HSE06 gives delafossite AgInO2 (space group R-3m, No. 166) a total moment μ_tot of 0.00 μB per formula unit.

HSEsol predicts that Ga4SiTe4 (space group I-4, No. 82) has a total moment μ_tot of 0.00 μB per formula unit.

PBE gives LaFe2NiIn6 (space group Pmmn) (remark: another spin order may be lower) a total moment μ_tot of 4.29 μB per formula unit.

r2SCAN gives the magnesium hafnium aluminum boride Mg4HfAl3B4 (space group P-6m2, No. 187) a total moment μ_tot of 0.00 μB per formula unit.

r2SCAN gives Cu4MnSe4 (space group I-42m) a total moment μ_tot of 3.20 μB per formula unit.

r2SCAN predicts that the titanium bismuth telluride Ti3BiTe (space group P21/m, No. 11) has a total moment μ_tot of 0.00 μB per formula unit.

r2SCAN predicts that La2OTe2 (space group C2/m, No. 12) has a total moment μ_tot of 0.00 μB per formula unit.

HSE06 predicts that RuNi2Pt2Pd (space group P4/mmm) (remark: another spin order may be lower) has a total moment μ_tot of 3.33 μB per formula unit.

TASK predicts that BaFeO6I (space group P312) (remark: not the ground state) has a total moment μ_tot of 5.00 μB per formula unit.

r2SCAN gives the lithium zirconium cobalt silicide LiZrCoSi (space group P4/nmm, No. 129) (remark: another spin order may be lower) a total moment μ_tot of 0.94 μB per formula unit.

r2SCAN predicts that NpHfN2Te (space group P21/m, No. 11) has a total moment μ_tot of 0.00 μB per formula unit.

r2SCAN gives RbCoMnF6 (space group C2/m) (remark: another spin order may be lower) a total moment μ_tot of 3.00 μB per formula unit.

TM predicts that the terbium niobium oxide TbNbO4 (space group C2/c, No. 15) (remark: other calculations of this phase find no net moment) has a total moment μ_tot of 6.0 μB per formula unit.

BLYP gives intermetallic CoFe (space group Pm-3m, No. 221) a total moment μ_tot of 4.43 μB per formula unit.

r2SCAN predicts that intermetallic Y4CoPt3 (space group Pmm2, No. 25) has a total moment μ_tot of 1.25 μB per formula unit.

r2SCAN predicts that the tantalum molybdenum boride Ta5Mo4B2 (space group Cmmm, No. 65) has a total moment μ_tot of 0.00 μB per formula unit.

r2SCAN+rVV10 gives Li2Zn(CO3)2 (space group R-3, No. 148) a total moment μ_tot of 0.00 μB per formula unit.

r2SCAN gives the dysprosium iron boride DyFeB4 (space group P2/m, No. 10) (remark: 4f moments left out; the magnetic order is undecided) a total moment μ_tot of 0.5 μB per formula unit.

r2SCAN+U predicts that CaCu3Fe2Sb2O12 (space group Pn-3, No. 201) has a total moment μ_tot of 7.0 μB per formula unit.

r2SCAN predicts that Mg3TeS2 (space group P61, No. 169) has a total moment μ_tot of 0.00 μB per formula unit.

r2SCAN gives Sr3O2(CN2) (space group P-3m1) a total moment μ_tot of 0.00 μB per formula unit.

r2SCAN gives the cerium aluminum carbide CeAl3C3 (space group P63/mmc, No. 194) a total moment μ_tot of 0.70 μB per formula unit.

r2SCAN predicts that intermetallic Hf3TaGa2 (space group Fmm2, No. 42) has a total moment μ_tot of 0.00 μB per formula unit.

r2SCAN predicts that the titanium tantalum carbide Ti4TaC4 (space group I4/m, No. 87) has a total moment μ_tot of 0.00 μB per formula unit.

r2SCAN predicts that Sr2ZnGe2OSe4S2 (space group P-421m, No. 113) has a total moment μ_tot of 0.00 μB per formula unit.

r2SCAN+U predicts that the barium manganese oxide BaMnO2 (space group P3121, No. 152) has a total moment μ_tot of 0.00 μB per formula unit.

PBEsol gives intermetallic CoPt2Cu (space group R3m, No. 160) (remark: another spin order may be lower) a total moment μ_tot of 2.21 μB per formula unit.

r2SCAN gives NaAg5In2Ge2O10 (space group C2/m, No. 12) a total moment μ_tot of 0.00 μB per formula unit.

r2SCAN+rVV10 predicts that demicheleite-(I) (BiSI) (space group Pnma, No. 62) has a total moment μ_tot of 0.00 μB per formula unit.

r2SCAN predicts that V12WN3 (space group P-1) has a total moment μ_tot of 0.00 μB per formula unit.

LDA predicts that intermetallic Pt2CoAl2 (space group I4/mmm, No. 139) (remark: other calculations of this phase find no net moment) has a total moment μ_tot of 1.62 μB per formula unit.

r2SCAN predicts that Sr4Al6O12Te (space group I-43m) has a total moment μ_tot of 0.00 μB per formula unit.